Simulation summary

- VFe4Co [P3m1], (11-20) surface: DFT (r2SCAN) E_surf 2.55 J/m²
- Zr2InN [P63/mmc], (20-21) surface: DFT (r2SCAN) E_surf 1.57 J/m²
- tetragonal lanthanum antimonide (La2Sb) [P4/nmm, tetragonal], (101) surface, 8.2 Å thick film: HSE03 (remark: doubtful: it includes the strain energy of another functional's geometry) E_surf 0.93 J/m²
- monoclinic BeGaN3Si [Cc, monoclinic], (010) surface: DFT (r2SCAN) E_surf 2.10 J/m²
- orthorhombic rhodium(III) oxide [Immm, orthorhombic], (011) surface: DFT (r2SCAN) E_surf 0.96 J/m²
- orthorhombic titanium rhodium arsenide (TiRhAs) [Pnma, orthorhombic], (112) surface: DFT (r2SCAN) E_surf 1.61 J/m²
- moganite (silica), (110) surface, Si termination above O: DFT (r2SCAN) E_surf 1.67 J/m² [experimental value: SiO2 (amorphous): mean surface energy 0.259 J/m² (296 K, surface enthalpy, dried precipitated silica gel, heat of solution calorimetry)]
- Sc2Ni3Be [R-3m], (11-23) surface, no spin: DFT (r2SCAN) E_surf 1.86 J/m²
- rhombohedral Mg-Ru-Zn compound Mg2RuZn3 [R-3m, rhombohedral], (21-31) surface: DFT (r2SCAN) E_surf 1.39 J/m²
- half-Heusler CuMgSb, (210) surface: DFT (PBEsol) E_surf 0.93 J/m²
- orthorhombic CdGeMnO4 [Imma, orthorhombic], (013) surface: r2SCAN+U+rVV10 (remark: may be polar) E_surf 1.28 J/m²
- NaCdAs [Pnma], (001) surface, 8.0 Å film: DFT (PBEsol) E_surf 0.50 J/m²
- rock-salt praseodymium arsenide, (110) surface, PrAs termination above PrAs: r2SCAN+rVV10 E_surf 1.47 J/m²
- hexagonal potassium hexafluorogermanate [P63mc, hexagonal], (11-20) surface, 2 F termination above K2GeF2: DFT (r2SCAN) E_surf 0.27 J/m²
- rhombohedral K-Zn-Bi compound K4ZnBi2 [R-3m, rhombohedral], (10-11) surface: r2SCAN+rVV10 E_surf 0.23 J/m²
- trigonal thallium(I) sulfide [P-3m1, trigonal], (10-13) surface: r2SCAN+rVV10 (remark: perhaps lowered by a distortion) E_surf 0.26 J/m²
- monoclinic calcium hafnium oxide (Ca2Hf3O8) [C2/m, monoclinic], (100) surface, 15.7 Å thick film: DFT (r2SCAN) E_surf 0.85 J/m²
- trigonal Ca-Mg-Ag compound Ca2MgAg3 [P-3m1, trigonal], (10-10) surface, 13.0 Å thick film: DFT (PBEsol) E_surf 0.81 J/m²
- monoclinic samarium erbium sulfide (SmEr3S6) [P21/m, monoclinic], (30-1) surface, S termination above 2 S, S and 2 S: DFT (r2SCAN) E_surf 0.68 J/m²
- Au2NiAl [P4mm], (110) surface, no spin: DFT (r2SCAN) E_surf 1.20 J/m²
- orthorhombic BiCa8Li2Na2O4Sb3 [Pmmm, orthorhombic], (110) surface: r2SCAN+rVV10 E_surf 0.98 J/m²
- spinel MgO4Rh2, (100) surface: DFT (r2SCAN) E_surf 1.66 J/m²
- YMoN3 [C2/c], (001) surface, 11.5 Å film: PET-OMAD-S (machine-learned potential) E_surf 1.45 J/m²
- rhombohedral F6SiV [R-3, rhombohedral], (01-12) surface, F termination above 2 F: r2SCAN+U E_surf 0.54 J/m²
- orthorhombic BiGa2O8Sb [Cmmm, orthorhombic], (010) surface, 10.0 Å thick film: PBEsol+D3(BJ) (remark: doubtful: it includes the strain energy of another functional's geometry) E_surf 0.97 J/m²
- orthorhombic thorium magnesium silicide (Th4Mg3Si2) [Amm2, orthorhombic], (001) surface: DFT (r2SCAN) E_surf 0.82 J/m²
- orthorhombic barium zinc oxide (BaZn2O3) [Immm, orthorhombic], (011) surface: DFT (r2SCAN) E_surf 0.81 J/m²
- trigonal scandium hafnium nitride (Sc2Hf3N4) [P-3m1, trigonal], (10-13) surface: DFT (r2SCAN) E_surf 1.59 J/m²
- monoclinic magnesium niobium oxide (MgNb3O8) [Cm, monoclinic], (010) surface, a half layer of MgNb3O8 termination above MgNb3O8: DFT (r2SCAN) E_surf 0.88 J/m²
- rhombohedral Ba2BrCuO2 [R-3m, rhombohedral], (10-17) surface: r2SCAN+rVV10 E_surf 0.55 J/m²
- cubic IMg26NaSe26 [F-43m, cubic], (331) surface: DFT (r2SCAN) (remark: may be polar) E_surf 0.65 J/m²
- cubic antiperovskite BiNSr3, (210) surface, a half layer of SrBi termination above Sr2N: r2SCAN+rVV10 E_surf 0.97 J/m²